Ga₃BP₄ in P4̄m2 by r²SCAN => formation enthalpy -0.35 eV/atom
germanium(IV) sulfide in I4̄2d by r²SCAN => r.m.s. amplitude of thermal vibration of Ge along the c-axis at T = 298 K 0.103 Å, rms displacement of Ge perpendicular to c at 298 K 0.106 Å, r.m.s. amplitude of thermal vibration of S along the c-axis at T = 298 K 0.133 Å, rms displacement of S perpendicular to c at 298 K 0.117 Å
CaTiF₅ (calcium titanium fluoride) in C2/c, (001) surface, terminated by a half-occupied layer of CaF, with F beneath by r2SCAN+U => on-site magnetic moment μ of the outermost Ti atoms 0.64 Bohr magnetons
weberite-type La3TaO7 in Cmcm, -1% uniaxial strain along [010] by GGA-PBEsol (remark: without LO-TO splitting) => top zone-centre optical mode 838 cm-1
Na₂(N₃)Cl in R3̄m by DD-r2SCANH => calculated band gap 8.03 eV
Sn₄Se₃S in Pm, temperature: 600, bands: hse06, carriers: holes, doping: 19 by strained cells' levels (r2SCAN, without spin-orbit coupling) => hole deformation potential Ξh 3.9 eV
C11H11ClN2O6S in P-1 by r2SCAN+rVV10 shifted to the HSE06 gap => refractive index n for 589 nm light polarised at 49° to the c axis 1.72, real part of the refractive index at 589 nm with the electric field 43° off the b axis 1.75, refractive index n for 589 nm light polarised at 41° to the c axis 1.96
AgSbTeO₆ in P3̄1c, temperature: 600 K by r²SCAN => median heat-carrier MFP 3.3 nm, median velocity of the phonons responsible for heat conduction 2.2 km s⁻¹, median relaxation time τ of the heat carriers 1.3 ps